DFT results

Crystal  Space group  Theory  Result
RuNiSi4  P4/mmm  AM05  unit cell volume (6 atoms) 82.74 Å³
In4MnMgS8  R3m  PBEsol  unit cell volume (hexagonal axes, 42 atoms) 919.2 Å³
AlGa2Ho4Si2  Cmcm  r2SCAN  unit cell volume 780.8 Å³; number of formula units Z 4; volume per atom 21.69 Å³
K2ReI3Cl3  Fmm2  PBE  unit cell volume (36 atoms) 1290 Å³; volume per atom 35.83 Å³
Cd2SnS2Se  P3m1  optPBE-vdW  unit cell volume (Z = 1) 140.9 Å³
ordered AlGaS2.5Se0.5  C2  HSE06  unit cell volume 362.4 Å³; number of atoms in the cell 20
silver indium diselenide (AgInSe2)  C2/m  PET-OMat-S (machine-learned potential)  unit cell volume (Z = 2) 230.1 Å³; volume per atom 28.76 Å³
cesium indium diphosphate (CsInP2O7)  P21/c  r2SCAN  unit cell volume 676.7 Å³; number of atoms in the cell 44; volume per atom 15.38 Å³
cesium hexachlorotechnetate(IV) (Cs2TcCl6)  Fm-3m  r2SCAN  unit cell volume 1112 Å³; number of atoms in the cell 36
CSi9  I-4  PBEsol  unit cell volume 351.5 Å³; number of formula units Z 2; volume per atom 17.58 Å³
C4H8N2O2S  P-1  r2SCAN+D4  unit cell volume 318.3 Å³; number of atoms in the cell 34
GaV4C2P  P-6m2  PET-OMAD-S (machine-learned potential)  unit cell volume (8 atoms) 89.60 Å³
KBiTi2O6  P4/mmm  MACE-MPA-0 (machine-learned potential)  unit cell volume (10 atoms) 121.2 Å³
CrCuBaTeS2  P21/m  PBEsol  unit cell volume (12 atoms) 268.1 Å³; volume per atom 22.34 Å³
LaTiCrB6  Imm2  r2SCAN  unit cell volume (Z = 2) 184.5 Å³
HgMgZnS3  Cm  MACE-MPA-0 (machine-learned potential)  unit cell volume 561.8 Å³; number of formula units Z 4